First-principles data

Formula, Symmetry, Functional, Result
H₄LaNO₈S₂, P2₁/m, r2SCAN, V_zz(N) 0.74 ×10²¹ V/m²; EFG asymmetry parameter η at the N site 0.84; modulus of the nitrogen nuclear quadrupole coupling e²Qq/h 0.364 MHz; highest NQR transition frequency for N 0.350 MHz; V_zz(La) 11.8 ×10²¹ V/m²; EFG asymmetry parameter η at the La site 0.70
Zr-Cu-Au-Al compound ZrCuAuAl, P6₃mc, r2SCAN, incompressibility 144 GPa